Computed values

Task: estimate the r²SCAN result for K2NaGeF8 (P-1).
Answer: ΔE_hull 57 meV atom⁻¹, cohesion energy 3.83 eV per atom and volumetric mass density 3.14 g/cm^3

Task: estimate the r2SCAN+U result for MgMn6(PO4)6 (P1).
Answer: ΔE_hull 76 meV atom⁻¹ and volumetric mass density 3.25 g/cm^3

Task: estimate the r²SCAN result for bismuth tantalate (BiTaO4) (Pnc2).
Answer: ΔE_hull 61 meV atom⁻¹, cohesion energy 5.97 eV per atom, volumetric mass density 9.16 g/cm^3 and ΔE_f with SOC -2.276 eV per atom
When BiTaO4 (phase not stated) is measured, the density is 9.149 g/cm³ (from XRD lattice parameters).

Q: What does r2SCAN+rVV10 give for Y4RhCl5 (C2/m)?
A: The ΔE_hull is 54 meV atom⁻¹, the cohesion energy is 4.95 eV per atom and the volumetric mass density is 3.93 g/cm^3.

Q: What does r²SCAN give for Hf2(CN2)N2 (P-3m1)?
A: The ΔE_hull is 0.0 meV atom⁻¹, the cohesion energy is 6.94 eV per atom, the volumetric mass density is 8.21 g/cm^3 and the ΔE_f with SOC is -1.289 eV per atom.

Task: estimate the r2SCAN+rVV10 result for C4H20FO4P (I41/a).
Answer: ΔE_hull 52 meV atom⁻¹, cohesion energy 3.79 eV per atom and volumetric mass density 1.33 g/cm^3

Task: estimate the r²SCAN result for Lu2FeS4 (Fd-3m).
Answer: ΔE_hull 49 meV atom⁻¹, cohesion energy 5.36 eV per atom and volumetric mass density 5.64 g/cm^3

Q: What does r2SCAN+rVV10 give for KYMgBr6 (P-31c)?
A: The ΔE_hull is 21 meV atom⁻¹, the cohesion energy is 3.73 eV per atom and the volumetric mass density is 3.51 g/cm^3.

Q: What does r2SCAN+U give for cubic lanthanum titanium trioxide (Pm-3m)?
A: The ΔE_hull is 107 meV atom⁻¹ and the volumetric mass density is 6.34 g/cm^3.

Q: What does r2SCAN+rVV10 give for RbGeAt3 (P21/m)?
A: The ΔE_hull is 33 meV atom⁻¹, the volumetric mass density is 6.03 g/cm^3 and the ΔE_f with SOC is -0.589 eV per atom.

Task: estimate the r2SCAN+rVV10 result for KMgRhCl6 (P312).
Answer: ΔE_hull 25 meV atom⁻¹, cohesion energy 3.49 eV per atom and volumetric mass density 2.71 g/cm^3

Task: estimate the r2SCAN+rVV10 result for ordered Hg0.5Zn0.5S (Pnma).
Answer: ΔE_hull 81 meV atom⁻¹, cohesion energy 2.67 eV per atom, volumetric mass density 6.27 g/cm^3 and ΔE_f with SOC -0.530 eV per atom

Task: estimate the r2SCAN+U result for Fe5W(PO4)6 (P1).
Answer: ΔE_hull 25 meV atom⁻¹ and volumetric mass density 3.87 g/cm^3

Task: estimate the r2SCAN+rVV10 result for Rb2NbNiS4 (Fddd).
Answer: ΔE_hull 27 meV atom⁻¹, cohesion energy 4.42 eV per atom and volumetric mass density 3.44 g/cm^3

Q: What does r2SCAN+U give for Mg30FeSnO32 (P4/mmm)?
A: The ΔE_hull is 65 meV atom⁻¹, the volumetric mass density is 3.82 g/cm^3 and the ΔE_f with SOC is -2.884 eV per atom.

Q: What does r²SCAN give for Na3MgRu2O6 (P-1)?
A: The ΔE_hull is 12 meV atom⁻¹, the cohesion energy is 4.59 eV per atom and the volumetric mass density is 5.19 g/cm^3.

Task: estimate the r2SCAN+rVV10 result for YO(NO3) (Aem2).
Answer: ΔE_hull 34 meV atom⁻¹, cohesion energy 5.29 eV per atom and volumetric mass density 3.86 g/cm^3

Q: What does r2SCAN+rVV10 give for Ag5AsSe4Cl2 (Amm2)?
A: The ΔE_hull is 11 meV atom⁻¹, the cohesion energy is 2.99 eV per atom and the volumetric mass density is 5.90 g/cm^3.

Task: estimate the r²SCAN result for Sb2(HPO3)3 (P-1).
Answer: ΔE_hull 48 meV atom⁻¹, cohesion energy 4.42 eV per atom, volumetric mass density 3.31 g/cm^3 and ΔE_f with SOC -1.605 eV per atom
In experiments on it, the density is 3.33 g/cm³ (triclinic, single crystal).

Task: estimate the r²SCAN result for CoFeAlSe4 (P4_122).
Answer: ΔE_hull 49 meV atom⁻¹, cohesion energy 3.85 eV per atom and volumetric mass density 5.53 g/cm^3

Q: What does r²SCAN give for Cu3O2F2 (P2_1/c)?
A: The ΔE_hull is 43 meV atom⁻¹, the cohesion energy is 3.92 eV per atom and the volumetric mass density is 5.43 g/cm^3.

Task: estimate the r2SCAN+U result for Tl2CaNiF6 (Fm-3m).
Answer: ΔE_hull 13 meV atom⁻¹, volumetric mass density 6.70 g/cm^3 and ΔE_f with SOC -2.699 eV per atom

Q: What does r²SCAN give for TbLuCu2O2Se2 (P4mm) (remark: 4f levels left out)?
A: The ΔE_hull is 24 meV atom⁻¹ and the volumetric mass density is 8.39 g/cm^3.

Task: estimate the r²SCAN result for BaGd2ZnO5 (Pnma).
Answer: ΔE_hull 0.0 meV atom⁻¹, cohesion energy 5.95 eV per atom and volumetric mass density 7.71 g/cm^3

Q: What does r2SCAN+U give for Li7Ni5O12 (C2)?
A: The ΔE_hull is 7 meV atom⁻¹ and the volumetric mass density is 4.54 g/cm^3.

Task: estimate the r2SCAN+U result for CsPuBr6 (R-3m).
Answer: ΔE_hull 96 meV atom⁻¹ and volumetric mass density 4.57 g/cm^3

Q: What does r2SCAN+rVV10 give for Cs6AuBr3F2 (C2/m)?
A: The ΔE_hull is 89 meV atom⁻¹, the cohesion energy is 3.19 eV per atom, the volumetric mass density is 4.58 g/cm^3 and the ΔE_f with SOC is -1.956 eV per atom.

Task: estimate the r2SCAN+rVV10 result for strontium telluride (SrTe) (P6_3/mmc).
Answer: ΔE_hull 66 meV atom⁻¹, cohesion energy 4.20 eV per atom, volumetric mass density 4.77 g/cm^3 and ΔE_f with SOC -1.966 eV per atom
Measurements on SrTe (Fm-3m) find a cohesive energy of 165 kcal/mol, or 3.58 eV per atom. Measurements on SrTe (rock-salt, Fm-3m) find a density of 4.83 g/cm³.

Task: estimate the r2SCAN+rVV10 result for Tl3Sm2TmSe6 (C2/m) (remark: 4f levels left out).
Answer: ΔE_hull 3 meV atom⁻¹, volumetric mass density 7.44 g/cm^3 and ΔE_f with SOC -1.562 eV per atom

Task: estimate the r2SCAN+rVV10 result for Eu2YbN2 (P-3m1).
Answer: ΔE_hull 0.0 meV atom⁻¹, cohesion energy 4.58 eV per atom, volumetric mass density 8.62 g/cm^3 and ΔE_f with SOC -1.286 eV per atom

Task: estimate the r2SCAN+rVV10 result for Cs5AuO2(CO3) (Pmm2).
Answer: ΔE_hull 62 meV atom⁻¹, cohesion energy 3.97 eV per atom, volumetric mass density 4.86 g/cm^3 and ΔE_f with SOC -1.500 eV per atom

Task: estimate the r²SCAN result for Na5IO4Cl2 (Amm2).
Answer: ΔE_hull 94 meV atom⁻¹, cohesion energy 3.23 eV per atom, volumetric mass density 2.70 g/cm^3 and ΔE_f with SOC -1.504 eV per atom